r²SCAN+rVV10 run on VMg5O6 [C2/m, #12] (remark: other calculations of this phase find no net moment) finished: magnetic moment = 3.0 μB per formula unit
r2SCAN run on In2Ni2Co [P3m1, #156] (remark: another spin order may be lower) finished: net moment = 2.42 μB/formula unit
r2SCAN run on RhW5Nb6 [Immm, #71] finished: net magnetic moment = 0.00 μB/formula unit
PBEsol+SOC run on hexagonal CoMnGe finished: magnetic moment per formula unit = 3.25 μB
r2SCAN run on VLaAs2 [P4/nmm, #129] finished: M_tot = 0.00 μB per formula unit
r2SCAN run on IrY2O6 [P2_1/c, #14] finished: magnetic moment = 0.00 μB per formula unit
r²SCAN+rVV10 run on Ag3Ru2As5 [Cm, #8] finished: magnetic moment = 0.00 μB/formula unit
PBEsol+SOC run on NpSb2 [Cmce] (remark: other calculations of this phase find no net moment) finished: total magnetic moment = 3.29 μB per formula unit